DFT results

Task: estimate the PBEsol result for CdNa6Cl8 (Fm-3m).
Answer: unit-cell volume 1406 Å³ and number of atoms in the cell 60

Task: estimate the r²SCAN result for PdRu2Hf3 (P4/mmm).
Answer: unit-cell volume 103.8 Å³ and number of formula units Z 1

Task: estimate the LDA result for SiCl3 (C2/m).
Answer: unit-cell volume (16 atoms) 410.4 Å³ and volume per atom 25.65 Å³

Q: What does SevenNet-0 (machine-learned potential) give for Ni2Pd3AuZn6 (I4mm) (remark: doubtful: it relaxed to a cell whose proportions differ from the given one's by over 8%)?
A: The unit-cell volume is 336.1 Å³ and the number of atoms in the cell is 24.

Q: What does r²SCAN give for GaInCa4 (C2/c)?
A: The unit-cell volume is 763.0 Å³, the number of formula units Z is 4 and the volume per atom is 31.79 Å³.

Task: estimate the r²SCAN result for NbGaTe (P4/nmm).
Answer: unit-cell volume (Z = 2) 129.5 Å³ and volume per atom 21.58 Å³

Task: estimate the HSE06 result for Zn4MgO5 (I-4).
Answer: unit-cell volume (20 atoms) 238.0 Å³

Task: estimate the MACE-MPA-0 (machine-learned potential) result for double perovskite WCoBa2O6.
Answer: unit-cell volume 564.3 Å³ and number of atoms in the cell 40